Q: What does r2SCAN+rVV10 give for potassium antimonide (K3Sb) (space group P63/mmc)?
A: The enthalpy of formation is -0.55 eV atom⁻¹.
When it is measured, the formation enthalpy is -188 kJ/mol (hexagonal DO18, 298 K).

Task: estimate the r2SCAN+rVV10 result for FrCs2AgAt4 (space group I-42m).
Answer: enthalpy of formation -1.19 eV atom⁻¹